## monoclinic intermetallic SrMg₉Ga₃ in C2/m, (021) face, top layer SrMg₄, then Mg and, on the other side, top layer Mg, then Mg and MgGa₃
DFT (r2SCAN) results
mean surface energy: 0.72 J/m²
mean tensile surface stress averaged over directions: 0.7 N/m

## tetragonal dysprosium scandium antimonide (DyScSb) in P4/nmm, (101) face, top layer Dy, then Dy and, on the other side, top layer Sc, then Sb
r2SCAN+rVV10 results
mean surface energy: 1.49 J/m²
mean tensile surface stress averaged over directions: 0.8 N/m

## tetragonal intermetallic RuPdAl₂ in P4/mmm, (100) face, top layer 2 Al, then RuPd and, on the other side, top layer RuPd, then 2 Al
DFT (r2SCAN) results
mean surface energy: 2.76 J/m²
mean tensile surface stress averaged over directions: 1.7 N/m

## tetragonal yttrium copper germanide (YCu₂Ge₂) in I4/mmm, (101) face, top layer Cu, then Ge and, on the other side, top layer Y, then Cu
DFT (r2SCAN) results
mean surface energy: 1.49 J/m²
mean tensile surface stress averaged over directions: 0.8 N/m

## orthorhombic SiP in Cmc21, (001) surface, ending in P over 2 P
r2SCAN+rVV10 results
mean surface energy: 0.14 J/m²
cleavage energy: 17.8 meV/Å²
mean tensile surface stress averaged over directions: 0.1 N/m

## tetragonal intermetallic Y₂FeGa₈ in P4/mmm, (001) face, top layer 2 Ga, then Fe and, on the other side, top layer YGa, then 2 Ga and YGa
DFT (r2SCAN) results
mean surface energy: 1.10 J/m²
mean tensile surface stress averaged over directions: 1.6 N/m

## CePt4In in F-43m, (110) surface, ending in 2 Pt over CePt2In and, on the other side, ending in CePt2In over 2 Pt
DFT (r2SCAN) results
mean surface energy: 1.39 J/m²
mean tensile surface stress averaged over directions: 1.4 N/m

## tetragonal scandium palladium sulfide (ScPd₅S) in P4/mmm, (101) face, top layer Pd, then Pd and Pd and, on the other side, top layer Pd, then Pd and ScS
DFT (r2SCAN) results
mean surface energy: 1.39 J/m²
mean tensile surface stress averaged over directions: 0.6 N/m